First-principles data

ZnSn2Se4 (C2)
functional: r2SCAN+rVV10 and r2SCAN
remark: signs depend on the cell's orientation
piezoelectric charge coefficient d14: -13.7 pC/N
piezoelectric charge coefficient d16: -8.1 pC/N
piezoelectric charge coefficient d21: 10.4 pC/N
piezoelectric charge coefficient d22: -25.4 pC/N
piezoelectric charge coefficient d23: 6.0 pC/N
piezoelectric charge coefficient d25: -12.1 pC/N

A15 V3As (Pm-3n), W substituting for V, 1 in 24
functional: PBEsol
remark: doubtful
substitutional energy: 0.77 eV

LaCu2InO4 (P-3m1), -3% (0001) biaxial strain
functional: PBEsol
remark: without LO-TO splitting
highest Γ-point phonon frequency: 707 cm⁻¹

PdFe4 (C2/m)
functional: PBEsol
remark: doubtful: it relaxed to a cell whose proportions differ from the given one's by over 8%
electronic density of states near the Fermi level (within about 0.2 eV): 0.771 states/eV per atom
spin polarisation near the Fermi level: -43.84 %
largest single-site spin moment (m_max): 2.597 μB

ZnN2O2F4 (C2/m)
functional: HSE06+D3
calculated band-gap energy: 3.27 eV

wurtzite ZnO (P63mc), Cl on O's site next to Li on Zn's site
functional: r2SCAN
energy of the lowest-lying structure found with net charge 0 and pair distance 3.23 Å, referenced to the closest pair: 0.42 eV
energy of the lowest-lying structure found with net charge 0 and pair distance 3.79 Å, referenced to the closest pair: 0.46 eV
energy of the lowest-lying structure found with net charge 0 and pair distance 4.57 Å, referenced to the closest pair: 0.46 eV

CaCo2(PO4)2 (C2/c)
functional: r2SCAN+U
electron effective mass along the a axis: 7.5 m0
effective mass of electrons along the crystallographic b axis: 41 m0

CaLaY2Ru (P4/mmm)
functional: r2SCAN
G: 20.0 GPa
Young's modulus of elasticity: 52.1 GPa
Poisson coefficient: 0.30
mass per unit volume: 4.52 g/cm3
K: 42.8 GPa
universal elastic anisotropy index: 0.12